Computed values

[r2SCAN] delafossite CuScO2 (R-3m), at 300 K: cutoff frequency for 50% of the phonon heat transport = 68 cm⁻¹, cutoff frequency for 90% of the phonon heat transport = 238 cm⁻¹
[r²SCAN+rVV10 with HSE06 band edges] trigonal Er2O2Se(0001)/hexagonal BeO(11-20) heterointerface (remark: 4f levels left out): valence band offset Ev(Er2O2Se) − Ev(BeO) = 2.84 eV, conduction band offset Ec(Er2O2Se) − Ec(BeO) = -3.78 eV
[r²SCAN+rVV10 with HSE06 band edges] tetragonal CuGaS2(110)/orthorhombic Sc2Se3(001) heterointerface: valence band offset Ev(CuGaS2) − Ev(Sc2Se3) = -0.0918 eV, conduction band offset Ec(CuGaS2) − Ec(Sc2Se3) = 0.843 eV
[r2SCAN] AcBiThO6 (013) (Imm2, No. 44): surface energy per unit area = 0.3 J m-2
[r2SCAN] InGa4Sb5 (R3m), at 1.5 GPa: lowest Γ-point phonon frequency excluding acoustic modes (imaginary reported as negative) = 29.51 cm⁻¹
[r²SCAN+U] AgNi2GaF8 (Cmmm, No. 65): E_f = -2.3 eV per atom
[PET-OMat-S (machine-learned potential)] Ni5Al (P4/mmm, No. 123) (remark: doubtful: the cell is unstable against strain in DFT): stiffness matrix element C11 = 163.3 GPa, stiffness matrix element C12 = 215.6 GPa, stiffness matrix element C13 = 165.0 GPa, stiffness matrix element C33 = 248.4 GPa, stiffness matrix element C44 = 124.7 GPa
[HSE06] FeSi64 (P-43m), (110) surface, ending in 16 Si over 16 Si and FeSi16, from the bulk band edges: surface EA = 4.4 eV
[r²SCAN+rVV10 with HSE06 band edges] MgHg2Te3 (Cmc21, No. 36), Te monovacancy (VTe), site 8b at 0.16 0.33 0.87 (remark: further charges may be stable): (2+/0) CTL above the VBM = 0.39 eV, (2+/0) CTL below the CBM = 0.73 eV
[r²SCAN+rVV10] BaAu2GeSeS3 (P1): elastic tensor component C24 = -2.3 GPa, elastic tensor component C25 = 0.3 GPa, elastic tensor component C26 = 0.5 GPa, elastic tensor component C34 = -3.0 GPa, elastic tensor component C35 = -0.7 GPa, elastic tensor component C36 = -1.1 GPa
[r2SCAN] Zr2Zn (Cmcm, No. 63): free-carrier plasma energy without interband screening = 3.35 eV, minimum Drude plasma frequency over polarization directions = 2.88 eV, lowest-energy plasmon = 15.12 eV, plasmonic figure of merit −ε′/ε″ at 633 nm = 0.15, solar absorptance of an opaque sample = 39 %, daylight transmission at 10 nm thickness = 23 %
[r2SCAN] ZnGaAl (I4mm): E_f = 0.1 eV per atom
[r2SCAN] KSmP2S6 (P21, No. 4), at 300 K: ω at 50% κph accumulation (100 nm grains) = 33 cm⁻¹, ω at 90% κph accumulation (100 nm grains) = 72 cm⁻¹
[r2SCAN] Ca2Pd3O8 (R-3m), at 600 K: cutoff frequency for 50% of the phonon heat transport = 84 cm⁻¹, cutoff frequency for 90% of the phonon heat transport = 213 cm⁻¹
[WC] ordered La3AsSe0.5S1.5 (C2/m, No. 12): density of states within about 0.4 eV of the Fermi energy = 0.472 states/eV per atom
[r2SCAN] CaNd3Sc4Te8 (11-20) (R3m, No. 160): work function φ = 3.1 eV
[r²SCAN+U] β-MnTe2O5, at 300 K: ω at 50% κph accumulation (100 nm grains) = 46 cm⁻¹, ω at 90% κph accumulation (100 nm grains) = 190 cm⁻¹
[revPBE+D3] Mn2ZnAs2 (P-3m1) (remark: D3 may have made this false): E_f = -0.2 eV per atom
[r²SCAN+rVV10] HfOS (Pnma, No. 62): bulk modulus B0 = 113 GPa
[r2SCAN] Ag3InTiSe4 (P-43m, No. 215), neutral Ag antisite on the Ti site (AgTi), 36-atom cell: calculated widest gap in the density of states around EF = 0.859 eV, calculated energy gap between occupied and unoccupied states = 0.277 eV
[r²SCAN+rVV10] amorphous Zr0.76Hf0.12Ti0.12O2 (remark: a learned potential made the glass): Cahill minimum lattice thermal conductivity at 300 K = 1.1 W m-1 K-1, high-temperature k_min from the Cahill model = 1.3 W m-1 K-1, longitudinal sound speed cL = 6.02 km/s, shear wave velocity = 3.03 km/s
[r²SCAN+rVV10] monolayer α-In2Se3 (octahedral In down) on Pt(100) (remark: the sheet didn't stay whole): unrelaxed work of separation W_sep = 2.906 J m-2, monolayer–substrate separation = 2.039 Å, contact work function = 5.801 eV, vacuum level (VL) shift due to the added sheet = -0.751 eV
[r²SCAN+rVV10] RbEuZnSe3 (Cmcm): atomic volume = 29 Å^3/atom
[r²SCAN+SOC] B20 RuGe (P213, No. 198), p-type carriers (remark: The undoped crystal's own electrons and holes change the coefficient by 10 μV/K or more up to 10²⁰ per cm³ at 300 K, up to 10²¹ at 600 K and up to 10²¹ at 900 K, and the second set's often at heavier doping and lower temperature too. Those values, of which some even have their sign reversed, hang on the gap, and on giving electrons and holes the same relaxation time. HSE06 gives these bands a gap of 0.52 eV): Seebeck coefficient (1e+18 cm⁻³ doping, 900 K) = -12 μV K⁻¹, Seebeck coefficient (1e+19 cm⁻³ doping, 900 K) = -11 μV K⁻¹, Seebeck coefficient (1e+20 cm⁻³ doping, 900 K) = -2 μV K⁻¹, Seebeck coefficient (1e+21 cm⁻³ doping, 900 K) = 74 μV K⁻¹
[r²SCAN+U] CaMn3O(PO4)3 (P21/m, No. 11): modulus of rigidity (G) = 45.5 GPa, E = 117 GPa, Poisson's ratio = 0.28, density = 3.61 g/cc, bulk modulus = 68.6 GPa, elastic anisotropy (universal index) = 2.2
[PBEsol] SrY2Te4 (P2/m, No. 10): electron effective mass m* = 0.34 m₀
[r2SCAN] CaYAgSe3 (C2/m, No. 12): atomic volume = 25 Å^3/atom
[r²SCAN+U] CaV3O8 (P21/m, No. 11): atomic volume = 14 Å^3/atom
[HSE06+SOC] SrSe2 (I4/mcm): undoped thermopower at 900 K with ∇T along a = -66 μV K⁻¹, thermoelectric power of the undoped crystal parallel to the c axis at 900 K = -78 μV K⁻¹
[r2SCAN] Hf2TeSe (P-6m2), (11-21) surface: work function φ = 3.7 eV
[r²SCAN+rVV10] C10H7BrN2 (P21/c, No. 14): electric field gradient Vzz at Br = 72.3 ×10²¹ V/m², EFG asymmetry parameter η at the Br site = 0.11, size of the Br NMR quadrupolar coupling CQ = 539 MHz, highest ν_NQR(Br) = 270 MHz
[r2SCAN] ordered Hf0.5Zr0.5Co (Cmcm, No. 63): Hf magnetic moment = -0.20 μ_B, Zr magnetic moment = -0.20 μ_B, Co magnetic moment = 1.47 μ_B